{"formula": "MoVS2Se2", "sg": "No. 156", "xc": "optB86b-vdW", "unit-cell volume (Z = 1) [Å³]": 112.8, "volume per atom [Å³]": 18.80}
{"formula": "intermetallic TiMo", "sg": "No. 65", "xc": "PBE", "unit cell volume (Z = 2) [Å³]": 63.78}
{"formula": "tin carbide (SnC3)", "sg": "No. 187", "xc": "PBE+D3(BJ)+SOC", "cell volume V (Z = 1) [Å³]": 62.89}
{"formula": "intermetallic ScMgIr2", "sg": "No. 225", "xc": "r2SCAN", "volume of the unit cell [Å³]": 250.6, "number of formula units Z": 4}
{"formula": "Zn4HgSeTe4", "sg": "No. 1", "xc": "PET-OMat-S+D3(BJ) (machine-learned potential)", "unit cell volume [Å³]": 282.5, "number of atoms in the cell": 10}
{"formula": "MoReS2Te2", "sg": "P-6m2", "xc": "rev-vdW-DF2", "unit cell volume (Z = 1) [Å³]": 132.1}
{"formula": "CdInPTe", "sg": "No. 160", "xc": "PET-OMAD-S (machine-learned potential)", "unit-cell volume (hexagonal axes) [Å³]": 353.0, "number of atoms in the cell": 12}
{"formula": "titanium aluminum oxide (TiAlO3)", "sg": "No. 148", "xc": "SevenNet-0 (machine-learned potential)", "volume of the unit cell (hexagonal axes) [Å³]": 291.2, "number of formula units Z": 6}
{"formula": "LaThI6", "sg": "I4/m", "xc": "r²SCAN+rVV10", "unit cell volume [Å³]": 1372, "number of formula units Z": 4}
{"formula": "thallium gadolinium oxide (TlGd3O6)", "sg": "No. 12", "xc": "r2SCAN", "cell volume [Å³]": 577.6, "number of atoms in the cell": 40, "volume per atom [Å³]": 14.44}
{"formula": "Y3Au3Sb4", "sg": "I-43d", "xc": "r²SCAN+rVV10", "unit cell volume [Å³]": 958.8, "number of atoms in the cell": 40, "volume per atom [Å³]": 23.97}
{"formula": "RbNa2Au3Sb2", "sg": "R-3m", "xc": "r2SCAN", "unit cell volume (hexagonal axes) [Å³]": 657.1, "number of atoms in the cell": 24}